DFT results

Cd3O2S [Cc], cadmium-site lithium (LiCd), at (0.06, 0.4, 0.04), Wyckoff 4a | HSE06 | acceptor level (-/0) above Ev: 0.44 eV | acceptor level (-/0) below Ec: 0.70 eV
Sr2HgPAs [Cmc21] | BLYP (remark: doubtful: the gap is so narrow that the bands may be inverted) | electron effective mass m*: 0.09 mₑ